Simulation summary

## tetragonal LiPuF4 [I41/a]
DFT-r2SCAN results
cell volume (24 atoms): 316.6 Å³

## rhombohedral Ti5Co4Sb4 [R3m]
DFT-PBE results
unit cell volume (hexagonal axes): 654.0 Å³
number of formula units Z: 3

## monoclinic SnTaNbO6 [Cm]
DFT (LDA) results
unit cell volume: 250.8 Å³
number of atoms in the cell: 18

## orthorhombic InGaAlP3 [Imm2]
PW91 results
cell volume (12 atoms): 271.9 Å³
volume per atom: 22.66 Å³

## orthorhombic InBi (indium bismuthide) [Pmmn]
PET-OMat-S (machine-learned potential) results
volume of the unit cell (4 atoms): 121.6 Å³

## cubic NbRh2Al [Fm-3m]
DFT-HSE06 results
unit cell volume (Z = 4): 236.2 Å³

## cubic Mn15Co [Pm-3m]
DFT-PBEsol results
volume of the unit cell: 172.8 Å³
number of atoms in the cell: 16

## monoclinic Li4TaBiNb2O12 [C2]
DFT-PBEsol results
unit cell volume: 501.7 Å³
number of atoms in the cell: 40